DFT results

KBH<sub>4</sub>S<sub>4</sub> (No. 9) / r²SCAN / volume of the unit cell (40 atoms): 791.6 Å³
CuPtTi (No. 129) / SG4 / unit cell volume: 85.74 Å³ / number of formula units Z: 2 / volume per atom: 14.29 Å³
PdFe (No. 11) / r²SCAN / unit-cell volume (Z = 4): 110.6 Å³
RuSbTe<sub>4</sub> (No. 12) / r2SCAN+rVV10 / conventional cell volume (24 atoms): 699.1 Å³
Ho<sub>2</sub>Ba<sub>3</sub>P<sub>4</sub>S<sub>16</sub> (No. 60) / optB88-vdW / unit cell volume (Z = 4): 2482 Å³
CrRbF<sub>4</sub> (No. 127) / r2SCAN+U / volume of the unit cell: 179.0 Å³ / number of formula units Z: 2
GeTiO3 (P4mm) / GGA-PBEsol / cell volume V: 61.87 Å³ / number of atoms in the cell: 5
TiMgN<sub>2</sub> (No. 166) / MACE-MPA-0 (machine-learned potential) / unit cell volume (hexagonal axes): 119.3 Å³ / number of formula units Z: 3
ZnAu<sub>4</sub> (No. 166) / MACE-MPA-0 (machine-learned potential) / unit cell volume (hexagonal axes): 262.8 Å³ / number of formula units Z: 3 / volume per atom: 17.52 Å³
TiKO<sub>3</sub> (No. 12) / MACE-MPA-0 (machine-learned potential) / unit cell volume (Z = 4): 256.9 Å³
TaGeSi (No. 129) / PET-OMat-S (machine-learned potential) / unit cell volume: 93.79 Å³ / number of formula units Z: 2
Cd<sub>3</sub>Sn<sub>2</sub>S<sub>3</sub>Se<sub>2</sub> (No. 44) / r²SCAN / conventional cell volume: 602.3 Å³ / number of atoms in the cell: 20
MgTi<sub>4</sub>C<sub>2</sub>P (No. 187) / OFR2 / cell volume: 111.5 Å³ / number of atoms in the cell: 8 / volume per atom: 13.94 Å³
Ga<sub>3</sub>Pt<sub>8</sub>La<sub>3</sub> (No. 12) / r²SCAN / unit cell volume: 547.7 Å³ / number of formula units Z: 2 / volume per atom: 19.56 Å³
GaZnCu<sub>2</sub> (No. 59) / r²SCAN / cell volume (Z = 2): 102.3 Å³
PbNi<sub>5</sub>Ge (No. 123) / GGA-PBEsol / unit cell volume (7 atoms): 91.48 Å³ / volume per atom: 13.07 Å³
PtCo<sub>3</sub>Fe<sub>4</sub> (No. 123) / EAM (force field) / unit cell volume (8 atoms): 91.52 Å³ / volume per atom: 11.44 Å³
Cs<sub>5</sub>F<sub>4</sub>Cl (No. 12) / r²SCAN / cell volume (Z = 2): 599.8 Å³ / volume per atom: 29.99 Å³
ordered Sn<sub>0.2</sub>Ge<sub>0.8</sub>Se (No. 160) / revPBE / unit cell volume (hexagonal axes, 30 atoms): 793.6 Å³ / volume per atom: 26.45 Å³
AlGaPN (No. 25) / GGA-PBEsol / unit cell volume: 60.28 Å³ / number of atoms in the cell: 4
B<sub>4</sub>N<sub>2</sub>AsP (No. 6) / rSCAN / cell volume: 72.42 Å³ / number of atoms in the cell: 8
Fe2CoNi (Imm2) / r2SCAN+rVV10 / cell volume (Z = 2): 89.69 Å³
GaIn<sub>4</sub>As<sub>3</sub>Sb<sub>2</sub> (No. 160) / r²SCAN / volume of the unit cell (hexagonal axes): 900.7 Å³ / number of formula units Z: 3
AgInLa<sub>4</sub>S<sub>8</sub> (No. 216) / PET-OMAD-S (machine-learned potential) / cell volume: 1546 Å³ / number of formula units Z: 4